Computed values

When an Al_Mg center in monoclinic dibarium magnesium disilicate is calculated with r²SCAN with HSE06 band edges, the zero-phonon line for hole capture in charge state 0 is 5.70 eV, the reorganization energy for hole capture by the q = 0 defect is 0.78 eV, the mean phonon energy E_ph for capture of a hole by the 0 charge state is 68 meV, the Huang–Rhys factor (lower bound) for hole capture in the 0 charge state is 11.5, the classical hole capture barrier (q = 0) is 7.71 eV and the luminescence peak if a centre of charge 0 captures a hole radiatively is 4.92 eV.
We ran r²SCAN with HSE06 band edges on a Rb_Cs center in tetragonal CsRb2CdH5 [I4/mcm, No. 140] and found that its zero-phonon line for electron capture in charge state +2 is 2.44 eV, its lattice reorganization energy λ (e⁻ capture, initial q = +2) is 0.85 eV, its average phonon energy for electron capture in charge state +2 is 118 meV, its classical barrier for nonradiative electron capture in the +2 charge state is 0.75 eV, its emission peak energy for radiative electron capture in charge state +2 is 1.59 eV and its emission FWHM at 300 K for electron capture in charge state +2 is 0.75 eV.
We ran r²SCAN with HSE06 band edges on a V_O center in rhombohedral BiSc(BO3)2 [R-3, No. 148] (remark: further charges may be stable) and found that its zero-phonon line for hole capture in charge state 0 is 2.96 eV, its reorganization energy for hole capture by the q = 0 defect is 1.67 eV, its mean phonon energy E_ph for capture of a hole by the 0 charge state is 58 meV, its classical hole capture barrier (q = 0) is 0.25 eV, its luminescence peak if a centre of charge 0 captures a hole radiatively is 1.29 eV and its 300 K emission peak width (FWHM) for capture of a VBM hole by the 0 charge state is 0.82 eV.
When interstitial Co in ZrO2 [P42/nmc] is calculated with HSE (remark: further charges may be stable), the zero-phonon line for hole capture in charge state +1 is 3.29 eV, the reorganization energy for hole capture by the q = +1 defect is 0.96 eV, the mean phonon energy E_ph for capture of a hole by the +1 charge state is 60 meV, the Huang–Rhys factor (lower bound) for hole capture in the +1 charge state is 15.9, the classical hole capture barrier (q = +1) is 1.42 eV and the luminescence peak if a centre of charge +1 captures a hole radiatively is 2.33 eV.
When a Se_Sn center in tetragonal Zn2SnSe4 [I-4, No. 82] is calculated with r²SCAN+rVV10 with HSE06 band edges, the zero-phonon line for hole capture in charge state -1 is 1.39 eV, the reorganization energy for hole capture by the q = -1 defect is 0.66 eV, the mean phonon energy E_ph for capture of a hole by the -1 charge state is 13 meV, the Huang–Rhys factor (lower bound) for hole capture in the -1 charge state is 51.2, the classical hole capture barrier (q = -1) is 0.20 eV and the luminescence peak if a centre of charge -1 captures a hole radiatively is 0.73 eV.
When interstitial H in LiNbO3-type ZnTiO3 [R3c] is calculated with r²SCAN with HSE06 band edges, the zero-phonon line for hole capture in charge state 0 is 3.84 eV, the reorganization energy for hole capture by the q = 0 defect is 0.74 eV, the mean phonon energy E_ph for capture of a hole by the 0 charge state is 80 meV, the Huang–Rhys factor (lower bound) for hole capture in the 0 charge state is 9.2, the classical hole capture barrier (q = 0) is 3.24 eV and the luminescence peak if a centre of charge 0 captures a hole radiatively is 3.10 eV.
When V on Si's site in SiC [P3m1] (site 1b at 1/3 2/3 0.6) is calculated with r²SCAN with HSE06 band edges, the zero-phonon line for hole capture in charge state 0 is 1.52 eV, the reorganization energy for hole capture by the q = 0 defect is 0.34 eV, the mean phonon energy E_ph for capture of a hole by the 0 charge state is 90 meV, the Huang–Rhys factor (lower bound) for hole capture in the 0 charge state is 3.7, the classical hole capture barrier (q = 0) is 1.04 eV and the luminescence peak if a centre of charge 0 captures a hole radiatively is 1.19 eV.
We ran r²SCAN with HSE06 band edges on a V_F center in tetragonal ordered Ba0.5Sr0.5CuSeF [P4mm, No. 99] and found that its zero-phonon line for hole capture in charge state 0 is 1.65 eV, its reorganization energy for hole capture by the q = 0 defect is 0.58 eV, its mean phonon energy E_ph for capture of a hole by the 0 charge state is 21 meV, its Huang–Rhys factor (lower bound) for hole capture in the 0 charge state is 27.7, its classical hole capture barrier (q = 0) is 0.49 eV and its luminescence peak if a centre of charge 0 captures a hole radiatively is 1.07 eV.